Computed values

formula; symmetry; system; functional; remark; atomic volume [Å^3/atom]
Ca2InRhO6; P21/c; -; r2SCAN; -; 12
LaAg2Ga2; No. 139; -; PBEsol; -; 20
TaMoB2; No. 5; -; LDA; -; 10
Cs6B2S5O; No. 6; -; r2SCAN+D3(BJ); -; 47
TiNbCu; P4/nmm; -; r2SCAN; -; 15
Nb3Cr2Mo3; No. 71; -; MACE-MPA-0 (machine-learned potential); -; 16
Ca16Si17N34; No. 216; -; r2SCAN; -; 13
Ba7Sr2Al6O18; No. 58; -; r2SCAN; -; 17
SrZrP2; No. 166; -; HSE06; -; 23
KRb3Sr4BiAs3; I4mm; -; r2SCAN+SOC; -; 41
TiCuAu; No. 191; m/n superlattice, m = 2, n = 2; SCAN+rVV10; -; 15
Co2NiGe; No. 123; -; HSEsol; doubtful; 12
CuB0.875In0.125Se2; No. 122; chemically disordered alloy; r2SCAN; -; 18
AlIn3PAsSb2; Cm; -; r2SCAN; -; 29
SrPtZn; No. 194; -; r2SCAN; -; 23
TlSrInTe3; No. 63; -; r2SCAN+rVV10; -; 36